Calculated properties

[r2SCAN] Sr2Ca6Ir in Fm-3m, No. 225: C11 = 23.8 GPa, C12 = 13.0 GPa, C44 = 14.1 GPa
[r2SCAN] Sr2Pd6Sb in C2/m, No. 12: C44 = 22.4 GPa, C55 = 40.1 GPa, C66 = 32.5 GPa, C15 = 3.9 GPa, C25 = -5.2 GPa, C35 = 6.9 GPa
[r2SCAN] Y4PdCu2Zn in R-3m: C11 = 125 GPa, C12 = 54.1 GPa, C13 = 52.1 GPa, C33 = 126 GPa, C44 = 36.2 GPa, C14 = -0.3 GPa
[r2SCAN] CaIn2ZrO6 in R3: C11 = 267 GPa, C12 = 144 GPa, C13 = 104 GPa, C33 = 203 GPa, C44 = 59.9 GPa, C14 = 7.4 GPa
[r2SCAN] MoAl3 in C2/m, No. 12: C44 = 128 GPa, C55 = 93.6 GPa, C66 = 132 GPa, C15 = 1.4 GPa, C25 = -0.5 GPa, C35 = -23.4 GPa
[r2SCAN] ThFe4Al8 in I4/mmm, No. 139: C11 = 269 GPa, C12 = 45.6 GPa, C13 = 37.9 GPa, C33 = 278 GPa, C44 = 66.3 GPa, C66 = 79.7 GPa
[r2SCAN] half-Heusler TmNiBi: C11 = 188 GPa, C12 = 45.1 GPa, C44 = 51.1 GPa
[r2SCAN+U] FeUO4 in Pca21, No. 29: C44 = 103 GPa, C55 = 40.4 GPa, C66 = 58.9 GPa
[r2SCAN+rVV10] PtVSe4 in Cm: C11 = 40.9 GPa, C12 = 17.2 GPa, C13 = 16.6 GPa, C22 = 138 GPa, C23 = 37.3 GPa, C33 = 117 GPa
[r2SCAN+rVV10 and r2SCAN] Sn(BF4)F in Cc, No. 9: C46 = 0.2 GPa
[r2SCAN+rVV10] Ge2Se3S in Cm, No. 8 (remark: elastically unstable): C46 = 1.6 GPa
[r2SCAN] BaYBS4 in P21/m, No. 11 (remark: elastically unstable): C44 = 29.5 GPa, C55 = 27.5 GPa, C66 = -9.3 GPa, C15 = -23.1 GPa, C25 = 0.9 GPa, C35 = 0.4 GPa